When AuLa3N in Cmcm is calculated with r²SCAN+rVV10, the intensity reflection coefficient at 450 nm is 37 %, the intensity reflection coefficient at 550 nm is 49 %, the intensity reflection coefficient at 633 nm is 52 % and the intensity reflection coefficient at 650 nm is 52 %.
We ran DFT (r2SCAN) on BiIn2Ag2 in P4/mbm and found that its intensity reflection coefficient at 450 nm is 80 %, its intensity reflection coefficient at 550 nm is 82 %, its intensity reflection coefficient at 633 nm is 80 % and its intensity reflection coefficient at 650 nm is 80 %.
When MgZn2-type Os2Er is calculated with DFT (r2SCAN), the intensity reflection coefficient at 450 nm is 57 %, the intensity reflection coefficient at 550 nm is 62 %, the intensity reflection coefficient at 633 nm is 63 % and the intensity reflection coefficient at 650 nm is 63 %.
We ran DFT (r2SCAN) on GaIrLa in Pnma and found that its intensity reflection coefficient at 450 nm is 49 %, its intensity reflection coefficient at 550 nm is 54 %, its intensity reflection coefficient at 633 nm is 51 % and its intensity reflection coefficient at 650 nm is 51 %.